Calculated properties

Within r2SCAN+rVV10, amorphous Si50Ba25P25 oxide (remark: a learned potential made the glass) is found to have a vibrational entropy at 300 K of 2.18 k_B per atom and a zero-point energy of 93.8 meV/atom.
Within r2SCAN+rVV10, non-crystalline Ge–Te–Se (35 at.% Ge, 27 at.% Te and 38 at.% Se) (remark: a learned potential made the glass) is found to have a vibrational entropy at 300 K of 5.14 k_B per atom and a zero-point energy of 25.0 meV/atom.
Within r2SCAN+rVV10, non-crystalline Ga₀.₄₃Sn₀.₂₆In₀.₂₅W₀.₀₆Ox (remark: a learned potential made the glass) is found to have a vibrational entropy at 300 K of 2.44 k_B per atom and a zero-point energy of 68.5 meV/atom.
non-crystalline Al₀.₅₃La₀.₃₈Zr₀.₀₉Ox was studied in r2SCAN+rVV10 (remark: a learned potential made the glass), where its vibrational entropy at 300 K equals 2.29 k_B per atom and its zero-point energy equals 73.2 meV/atom.
Within r2SCAN+rVV10, non-crystalline Zr₀.₅₈La₀.₃Si₀.₁₂Ox (remark: a learned potential made the glass) is found to have a vibrational entropy at 300 K of 2.44 k_B per atom and a zero-point energy of 67.4 meV/atom.
Within r²SCAN, a-Ni–Hf–Si (66 at.% Ni, 28 at.% Hf and 6 at.% Si) (remark: a learned potential made the glass) is found to have a vibrational entropy at 300 K of 4.07 k_B per atom and a zero-point energy of 32.1 meV/atom.
non-crystalline Al₀.₆₅Ti₀.₁₉Hf₀.₁₆Ox was studied in r2SCAN+rVV10 (remark: a learned potential made the glass), where its vibrational entropy at 300 K equals 1.78 k_B per atom and its zero-point energy equals 84.0 meV/atom.
non-crystalline Si₀.₅K₀.₃Ge₀.₂Ox was studied in r2SCAN+rVV10 (remark: a learned potential made the glass; the cells have voids), where its vibrational entropy at 300 K equals 2.32 k_B per atom and its zero-point energy equals 85.8 meV/atom.
non-crystalline Si-Al-O-N (cation ratio Si:Al = 59:41, N/(N+O) = 0.59) was studied in r2SCAN+rVV10 (remark: a learned potential made the glass), where its vibrational entropy at 300 K equals 1.38 k_B per atom and its zero-point energy equals 103 meV/atom.
Within r²SCAN, a-Fe–P (77 at.% Fe and 23 at.% P) (remark: a learned potential made the glass) is found to have a vibrational entropy at 300 K of 3.39 k_B per atom and a zero-point energy of 40.3 meV/atom.
Within r2SCAN+rVV10, amorphous B37H30N25C8 at 2.038 g/cm³ (remark: a learned potential made the glass) is found to have a vibrational entropy at 300 K of 0.736 k_B per atom and a zero-point energy of 189 meV/atom.
non-crystalline silicon titanium oxide (Ti/(Si+Ti) = 0.12) was studied in r2SCAN+rVV10 (remark: a learned potential made the glass; the cells have voids), where its vibrational entropy at 300 K equals 1.73 k_B per atom and its zero-point energy equals 102 meV/atom.
a-Co–W–B (75 at.% Co, 5 at.% W and 20 at.% B) was studied in r²SCAN (remark: a learned potential made the glass), where its vibrational entropy at 300 K equals 3.03 k_B per atom and its zero-point energy equals 48.9 meV/atom.
Within r2SCAN+rVV10, non-crystalline Ta₀.₅₂Ga₀.₃₅Nb₀.₁₃Ox (remark: a learned potential made the glass) is found to have a vibrational entropy at 300 K of 2.43 k_B per atom and a zero-point energy of 71.8 meV/atom.
Within r²SCAN, amorphous Zr62N38 (remark: a learned potential made the glass; some cells are partly ordered) is found to have a vibrational entropy at 300 K of 2.99 k_B per atom and a zero-point energy of 51.0 meV/atom.
Within r2SCAN+rVV10, amorphous Si57H43 at 1.706 g/cm³ (remark: a learned potential made the glass) is found to have a vibrational entropy at 300 K of 1.83 k_B per atom and a zero-point energy of 123 meV/atom.
Within r2SCAN+rVV10, non-crystalline Hf₀.₅₉Ta₀.₂₂Al₀.₁₉Ox (remark: a learned potential made the glass) is found to have a vibrational entropy at 300 K of 2.27 k_B per atom and a zero-point energy of 72.7 meV/atom.
Within r2SCAN+rVV10, non-crystalline Al-Si-O-N (cation ratio Al:Si = 63:37, N/(N+O) = 0.11) (remark: a learned potential made the glass) is found to have a vibrational entropy at 300 K of 1.56 k_B per atom and a zero-point energy of 97.2 meV/atom.
Within r²SCAN, a-Co–Cr–B (55 at.% Co, 22 at.% Cr and 23 at.% B) (remark: a learned potential made the glass) is found to have a vibrational entropy at 300 K of 2.90 k_B per atom and a zero-point energy of 51.0 meV/atom.
Within r²SCAN, amorphous Ta65Ir21Si14 (remark: a learned potential made the glass) is found to have a vibrational entropy at 300 K of 4.49 k_B per atom and a zero-point energy of 28.8 meV/atom.
non-crystalline As–Se–S (5 at.% As, 68 at.% Se and 27 at.% S) was studied in r2SCAN+rVV10 (remark: a learned potential made the glass), where its vibrational entropy at 300 K equals 4.99 k_B per atom and its zero-point energy equals 29.2 meV/atom.
Within r2SCAN+rVV10, non-crystalline Si–Te (17 at.% Si and 83 at.% Te) (remark: a learned potential made the glass) is found to have a vibrational entropy at 300 K of 5.60 k_B per atom and a zero-point energy of 23.6 meV/atom.
non-crystalline Si-La-Zr-O-N (cation ratio Si:La:Zr = 52:25:23, N/(N+O) = 0.12) was studied in r2SCAN+rVV10 (remark: a learned potential made the glass), where its vibrational entropy at 300 K equals 2.12 k_B per atom and its zero-point energy equals 84.3 meV/atom.
Within r2SCAN+rVV10, amorphous Ti85W8Zr7 oxide (remark: a learned potential made the glass) is found to have a vibrational entropy at 300 K of 2.12 k_B per atom and a zero-point energy of 74.5 meV/atom.